CoSbP in P2_1/c, hole-type charge carriers by HSE06+SOC → thermopower S with 1e+18 carriers/cm³ at room temperature 442 uV/K, thermopower S with 1e+19 carriers/cm³ at room temperature 253 uV/K, thermopower S with 1e+20 carriers/cm³ at room temperature 87 uV/K, thermopower S with 1e+21 carriers/cm³ at room temperature 36 uV/K